Computed values

DFT (r2SCAN) gives MnO (space group P63mc) (remark: not the ground state) a cell volume (8 atoms) of 108.4 Å³.
DFT (PBEsol) predicts that Au2AgIn2Sn (space group P-4m2) has a cell volume (6 atoms) of 135.9 Å³.
DFT (r2SCAN) gives Rb2Zn3GaP4 (space group C222) a cell volume of 455.6 Å³ and a number of formula units Z of 2.
r²SCAN+D3(BJ) predicts that TiPtS2Se2 (space group P-3m1) has a cell volume of 121.9 Å³ and a number of atoms in the cell of 6.
DFT (r2SCAN) gives UCo2Ni2In (space group P-4m2) a cell volume (12 atoms) of 165.2 Å³.
r²SCAN+rVV10 gives K2Be2O3 (space group R-3m) a cell volume (hexagonal axes) of 291.3 Å³ and a number of atoms in the cell of 21.
DFT (PBEsol) predicts that HfCrSb2 (space group P-3m1) (remark: not the ground state) has a cell volume of 86.65 Å³, a number of atoms in the cell of 4 and a volume per atom of 21.66 Å³.
DFT (r2SCAN) predicts that InZr2SiN5 (space group P2/c) has a cell volume of 449.6 Å³, a number of atoms in the cell of 36 and a volume per atom of 12.49 Å³.
DFT (r2SCAN) gives NbSiC2 (space group P3m1) a cell volume (16 atoms) of 196.3 Å³ and a volume per atom of 12.27 Å³.
DFT (PBEsol) predicts that Mg3CdZn2Te6 (space group P3m1) has a cell volume (Z = 1) of 386.5 Å³ and a volume per atom of 32.21 Å³.
DFT (r2SCAN) predicts that Sc5HfLi4 (space group P4/mmm) has a cell volume (10 atoms) of 217.4 Å³.
DFT (r2SCAN) gives cubic Ca2Sn (space group Fm-3m) a cell volume (Z = 4) of 429.3 Å³.